crystal  symmetry  method  remark  result
CsVSe₃  #20  HSE06  -  cell volume 590.1 Å³; number of atoms in the cell 20
MgRuGa  Amm2  vdW-DF-cx  -  cell volume (12 atoms) 176.7 Å³
TaFeCo₂As₂  #26  SevenNet-l3i5 (machine-learned potential)  -  cell volume (Z = 2) 159.6 Å³; volume per atom 13.30 Å³
tantala  #12  r2SCAN  -  cell volume (14 atoms) 193.3 Å³
L21 ScCo₂Sn  -  HISS  doubtful  cell volume (Z = 4) 262.2 Å³
Au₂ScGaSe₄  #164  PBE  -  cell volume 206.0 Å³; number of atoms in the cell 8; volume per atom 25.75 Å³
LuSc₂AlN₄  #119  PBE  -  cell volume 183.6 Å³; number of atoms in the cell 16
lithium scandate  #141  r2SCAN  -  cell volume 162.1 Å³; number of formula units Z 4
Sc₂RuCo  #123  HSE06  -  cell volume (4 atoms) 62.29 Å³; volume per atom 15.57 Å³
gallium monoxide  #44  r2SCANh  -  cell volume 121.7 Å³; number of formula units Z 4; volume per atom 15.21 Å³
Zr₃TiO₈  #47  SevenNet-0 (machine-learned potential)  -  cell volume 130.8 Å³; number of formula units Z 1
wurtzite aluminum phosphide  -  LDA  -  cell volume (Z = 2) 80.04 Å³
anduoite (ruthenium diarsenide)  -  rVV10  -  cell volume (6 atoms) 106.9 Å³
zinc-blende GaP  F-43m  MACE-MPA-0+D3(BJ) (machine-learned potential)  -  cell volume 161.7 Å³; number of atoms in the cell 8
Na₂ZnSiTe₄  #121  r2SCAN  -  cell volume 459.0 Å³; number of atoms in the cell 16; volume per atom 28.69 Å³
ordered Hf₀.₂₅Ti₀.₇₅O₂  #21  GFN1-xTB (tight binding)  -  cell volume 257.8 Å³; number of atoms in the cell 24